{"formula": "Zr₃Ti₃BeGe₂", "sg": "#189", "case": "partner: sapphire(0001)", "xc": "r2SCAN", "Wad on α-Al2O3(0001) (r2SCAN) [J/m2]": 1.67}